DFT results

When In₂HfF₆ in P3̄m1 is calculated with HSE06+D3, the HSE06 maximum zone-center phonon frequency without the non-analytical term correction is 618 cm^-1, the dS/dΩ of the strongest Raman line with ω > 50 cm⁻¹ (HSE06) is 7264.3 10⁻⁹ per cm and steradian, the area of the most intense Raman band as a percentage of the total spectral area (HSE06) is 95 %, the total Raman scattering efficiency above 50 cm⁻¹ (HSE06, LO modes excluded) is 7656.7 10⁻⁹ per cm and steradian and the wavenumber of the most intense Raman band calculated with HSE06 is 84 cm^-1.

When CuAl₂AsSe₂ in I4̄m2 is calculated with HSE06 hybrid DFT, the HSE06 maximum zone-center phonon frequency without the non-analytical term correction is 410 cm^-1, the band strength A of the most intense infrared absorption with the HSE06 hybrid functional is 710 km/mol per formula unit, the HSE06 total integrated infrared absorption intensity per unit volume is 12.26 km/mol per Å³, the HSE06 intensity of the strongest IR band as a share of the total IR intensity is 43 % and the HSE06 frequency of the most intense IR mode is 353 cm^-1.